Simulation summary

AgYCaTe3 (C2/m) was studied in r2SCAN+rVV10 shifted to the HSE06 gap, where its computed excess of the optical onset over the energy gap equals 0.74 eV, its direct optical absorption onset E_onset at 10 μm⁻¹ equals 2.49 eV, its coefficient of direct absorption for 589 nm light equals 2.8 per μm and its maximum theoretical PV efficiency for a 0.5-micrometer-thick absorber (direct absorption only) equals 14.7 %.
Within r2SCAN with HSE06 band edges, As on Si's site in Lu2Si2O7 (C2/m) (in the growth that favours it most) is found to have a formation energy (charge +1, Fermi level at VBM) of -2.21 eV, a formation energy (charge 0, Fermi level at VBM) of 1.95 eV, a formation energy (charge -1, Fermi level at VBM) of 5.40 eV, a formation energy (charge -2, Fermi level at VBM) of 11.89 eV and a formation energy (charge -3, Fermi level at VBM) of 17.39 eV.
Within r²SCAN, PtNb5Ta6 (Immm) is found to have a real permittivity ε′ at 633 nm of -7.9 and an imaginary permittivity ε″ at 633 nm of 22.
Within r²SCAN, Al3AuMg3Si2 (P-62m) is found to have a reflectance dip wavelength of 510 nm and a reflectance at the local minimum of the reflection spectrum of 54 %.
Within r2SCAN+rVV10, PaScBr6 (C2/m) is found to have a volume per atom of 32.1 Å³/atom.
AlTa5 (Cmmm) was studied in GGA-PBEsol, where its DOS within ~0.4 eV of EF equals 0.943 states/eV per atom.
Within r2SCAN+rVV10 with HSE06 band edges, monoclinic La2SiO5 (100)/monoclinic PbTi3O7 (101) is found to have a valence band lineup (La2SiO5 measured from PbTi3O7) of -0.35 eV and a conduction band lineup (La2SiO5 measured from PbTi3O7) of 2.60 eV.
Within mBJ, Rb2MoOCl5 (I4mm) (+2% biaxial strain in the (110) plane) is found to have a largest single-site spin moment (m_max) of 0.942 Bohr magnetons.
Within r²SCAN, AlLaBaSiO6 (F-43m) (remark: the crystal is unstable) is found to have a −ΔE_rxn with H2O(s) of 1.32 eV per molecule.
SnHgGePAs (Pm) was studied in r²SCAN, where its Debye temperature derived from elastic moduli equals 212.5 K.
C9H17CoN6 (P-1) was studied in r2SCAN+rVV10, where its m*h,a equals 2.3 mₑ.
Within r²SCAN, rubidium monouranate (Rb2UO4) (I4/mmm) (at 600 K) is found to have a median group velocity of heat-carrying phonons along the direction of lowest thermal conductivity of 2.3 km s⁻¹ and a median relaxation time τ of the heat carriers in the most thermally resistive direction of 2.6 ps.
Ag2InGaO4 (P-3m1) was studied in strained cells' levels (r2SCAN, without spin-orbit coupling), where its conduction-band deformation potential equals 6.7 eV.
double perovskite Ca2FeOsO6 (P21/c) was studied in r2SCAN+U, where its formation enthalpy equals -2.31 eV per atom.
Within r2SCAN+rVV10 shifted to the HSE06 gap, PtRb2As2 (Cmcm) is found to have a n∞ of 2.83, an electronic dielectric constant of 8.03, an index of refraction at 589 nm of 3.84, a long-wavelength refractive-index anisotropy of 0.303, a birefringence Δn at 589 nm of 0.899 and a direct optical absorption onset E_onset at 1 μm⁻¹ of 1.89 eV.
Within r²SCAN, Hg6S5Se (C222) is found to have a formation enthalpy of -0.23 eV per atom.